First-principles data

Crystal & Symmetry & Method & Result \\
\hline
Zr4C2SbP & P-6m2 & DFT-r2SCAN & Vzz at the P nucleus -0.79 ×10²¹ V/m²; (Vxx − Vyy)/Vzz at the P site 0.00 \\
TiTaNb2 & P4/mmm & DFT-r2SCAN & Vzz at the Ti nucleus 0.77 ×10²¹ V/m²; (Vxx − Vyy)/Vzz at the Ti site 0.00; Ti NQCC (absolute value) 4.61 MHz; highest Ti NQR frequency 0.988 MHz; Vzz at the Ta nucleus -5.60 ×10²¹ V/m²; (Vxx − Vyy)/Vzz at the Ta site 0.00 \\
ZrPd₉Bi₂ & P4/mmm & DFT-r2SCAN & Vzz at the Zr nucleus 1.32 ×10²¹ V/m²; (Vxx − Vyy)/Vzz at the Zr site 0.00; Zr NQCC (absolute value) 5.61 MHz; highest Zr NQR frequency 1.68 MHz; Vzz at the Bi nucleus 6.09 ×10²¹ V/m²; (Vxx − Vyy)/Vzz at the Bi site 0.00 \\
Ba₈Sb₅S & I4̄ & r2SCAN+rVV10 & Vzz at the S nucleus 1.90 ×10²¹ V/m²; (Vxx − Vyy)/Vzz at the S site 0.00; S NQCC (absolute value) 3.19 MHz; highest S NQR frequency 1.60 MHz \\